{"formula": "MgSnN₂", "sg": "I-42d", "xc": "r2SCAN meta-GGA", "cell volume (Z = 4) [Å³]": 223.0, "volume per atom [Å³]": 13.94}
{"formula": "ZnHf2O5", "sg": "P21/c", "xc": "r2SCAN meta-GGA", "cell volume [Å³]": 369.3, "number of atoms in the cell": 32, "volume per atom [Å³]": 11.54}
{"formula": "ScSnSbS₅", "sg": "P2₁/m", "xc": "r2SCAN+rVV10", "cell volume [Å³]": 766.4, "number of formula units Z": 4}
{"formula": "C₁₈H₁₈Cl₂O", "sg": "P-1", "xc": "r2SCAN+rVV10", "cell volume (78 atoms) [Å³]": 739.4}
{"formula": "LaAuZnAl₂", "sg": "I-4m2", "xc": "r2SCAN meta-GGA", "cell volume [Å³]": 205.7, "number of formula units Z": 2}
{"formula": "Sc₄Te₅Se", "sg": "C2", "xc": "OFR2", "cell volume [Å³]": 571.7, "number of formula units Z": 2}
{"formula": "low-cristobalite AlPO4", "sg": "C2221", "xc": "MACE-MPA-0 (machine-learned potential)", "cell volume [Å³]": 385.1, "number of formula units Z": 4}
{"formula": "InAlS₃", "sg": "Cmc2₁", "xc": "r2SCAN+rVV10", "cell volume (20 atoms) [Å³]": 445.2}
{"formula": "Mg₃Cd₃SSe₅", "sg": "P3m1", "xc": "r2SCAN meta-GGA", "cell volume (12 atoms) [Å³]": 323.1}
{"formula": "Mn₂PBr", "sg": "R3m", "xc": "DFT-LDA", "cell volume (hexagonal axes, 12 atoms) [Å³]": 220.8}
{"formula": "BaCuBSe₃", "sg": "C2/m", "xc": "PET-OMat-S (machine-learned potential)", "cell volume (Z = 4) [Å³]": 619.7, "volume per atom [Å³]": 25.82}
{"formula": "CuAl₁₁", "sg": "C2/m", "xc": "r2SCAN meta-GGA", "cell volume (24 atoms) [Å³]": 372.6}
{"formula": "GdTaVO₆", "sg": "P2₁", "xc": "r2SCAN meta-GGA", "cell volume (Z = 2) [Å³]": 222.1}
{"formula": "CuGa₂AsTe₂", "sg": "Cmc2₁", "xc": "r2SCAN+rVV10", "cell volume (Z = 4) [Å³]": 616.3}
{"formula": "Sn₃Se₂O₄", "sg": "C2", "xc": "MACE-MPA-0 (machine-learned potential)", "cell volume (18 atoms) [Å³]": 447.7, "volume per atom [Å³]": 24.87}
{"formula": "SrZnSeTe", "sg": "R3m", "xc": "GGA-PBEsol", "cell volume (hexagonal axes) [Å³]": 318.8, "number of formula units Z": 3}